Computed values

## cubic SrF2 (Fm-3m), (110) surface, 10.2 Å film
GGA-PBE results
E_vac − E_CBM: 0.93 eV

## GaS, sheet, +1.5% biaxial strain in its plane
LAK results
E_vac − E_CBM: 3.61 eV

## α-PbO, 2D slab, N = 4 layers
LDA results
E_vac − E_CBM: 3.29 eV

## Al₂GaP₂As (112̄0) (No. 156), 7.8 Å thick layer
LDA results
E_vac − E_CBM: 4.52 eV

## γ-Y₂Si₂O₇ (010), 16.2 Å thick layer
HSE06@PBE results
E_vac − E_CBM: 1.91 eV

## SnS₂, 2D slab, untwisted bilayer, S over a subsurface S site of the other layer
revPBE+D3 results
E_vac − E_CBM: 5.15 eV

## ScAlN2 (P-6m2), (11-20) surface, 7.0 Å film
GGA-PBE results
E_vac − E_CBM: 2.26 eV

## ordered MoS₁.₅Se₀.₅ (No. 8), 2D slab, N = 2 layers
LDA results
remark: doubtful
E_vac − E_CBM: 4.94 eV

## α-HfNBr, 2D slab, 1-layer
optB88-vdW results
E_vac − E_CBM: 4.08 eV

## SnSi2Ge3 (Imm2), (010) surface, 12.1 Å film, hydrogen-capped
GGA-PBE results
E_vac − E_CBM: 3.57 eV

## ordered Mg₀.₅Zn₀.₅O (112̄0) (No. 160), 6.5 Å thick layer
GGA-PBEsol results
E_vac − E_CBM: 3.61 eV

## ordered Ge₀.₁₂₅Si₀.₈₇₅ (010) (No. 35), 14.2 Å thick hydrogen-passivated film
HSE06@PBE results
E_vac − E_CBM: 3.69 eV

## ordered Cd₀.₅Hg₀.₅S (112̄0) (No. 160), 8.4 Å thick layer
GGA-PBEsol results
E_vac − E_CBM: 4.76 eV

## ordered Sn₀.₂₅Si₀.₇₅ (010) (No. 42), 19.2 Å thick hydrogen-passivated film
GGA-PBE results
E_vac − E_CBM: 3.89 eV

## ZrSiO₄ (110) (No. 141), 4.7 Å thick layer
GGA-PBE results
E_vac − E_CBM: 3.82 eV

## Si₂GeN₄ (010) (No. 11), 5.9 Å thick layer
PBE0@PBE results
E_vac − E_CBM: 3.65 eV

## ordered In₀.₅Ga₀.₅As (112̄0) (No. 156), 8.3 Å thick layer
LDA results
E_vac − E_CBM: 4.22 eV

## CdHgBe2S4 (P3m1), (11-20) surface, 5.6 Å film
PBE+D3(BJ) results
E_vac − E_CBM: 3.54 eV

## B1 ZnO (001), 6.5 Å thick layer
GGA-PBE results
E_vac − E_CBM: 4.53 eV
experimental value: ZnO (wurtzite, P63mc): surface electron affinity = 4.35 eV

## In₂GaAs₃ (100) (No. 119), 6.3 Å thick layer
GGA-PBE results
E_vac − E_CBM: 4.57 eV

## MoSSe (No. 164), 2D slab, N = 3 layers
LDA results
remark: doubtful
E_vac − E_CBM: 4.83 eV

## orthorhombic V₂O₅ (010) (No. 59), 5.8 Å thick layer
GGA-PBEsol results
E_vac − E_CBM: 5.14 eV
experimental value: V2O5 (Pmmn): surface electron affinity = 6.46 eV

## ordered Ge₀.₅Si₀.₅O₂ (110) (No. 20), 10.0 Å thick layer
GGA-PBEsol results
E_vac − E_CBM: 4.32 eV

## MgZn₂S₃ (010) (No. 8), 17.2 Å thick layer
LDA results
E_vac − E_CBM: 3.63 eV